Simulation summary

The (110) facet of beryllium oxide BeO (Pa-3) was studied in r2SCAN meta-GGA, where its surface energy γ equals 0.17 J/m². ordered PdTe1.6Se0.4 (Cm) was studied in HSE06 hybrid DFT, where its calculated E_gap equals 0.00 eV. Within r2SCAN+rVV10, C14H8N2O8 (P-1) is found to have an n-type DOS effective mass of 5.5 mₑ, an effective density of states at the conduction band edge at 300 K of 3.2e+20 cm⁻³, an energy separation to the next conduction band of 1.07 eV, an effective mass of a hole (m*_h) of 2.7 mₑ, a hole density-of-states effective mass of 8.2 mₑ and an effective density of states in the valence band at 300 K of 5.9e+20 cm⁻³. Within r2SCAN meta-GGA, the (211) facet of Mg13Al16 intermetallic (I-43m) is found to have a surface energy γ of 0.80 J/m². Within HSE06 hybrid DFT, the H_i–V_Si center in zircon-type HfSiO4 (remark: the host may rearrange around v_Si–H_i(+1)) is found to have a magnetic moment (q = +1) of 0 μ_B. Within r2SCAN meta-GGA, La2AgAu intermetallic (Pmn21) is found to have an imaginary part of the interband dielectric function at 3 eV of 7.3 and an imaginary part of the interband dielectric function at 5 eV of 5.8. The C_O–C_O center in low quartz (SiO2) was studied in HSE06 hybrid DFT, where its association energy (C_O^0 + C_O^0 -> (C_O–C_O)^0, energy cost of separating the pair) equals 4.72 eV and its association energy (C_O^-1 + C_O^0 -> (C_O–C_O)^-1, energy cost of separating the pair) equals 3.90 eV. Within r2SCAN+rVV10, SbAsTeSe2 (R3m) is found to have a Sb–Se nearest-neighbor distance of 2.79 angstrom, an As–Te nearest-neighbor distance of 2.80 angstrom and an As–Se nearest-neighbor distance of 2.87 angstrom.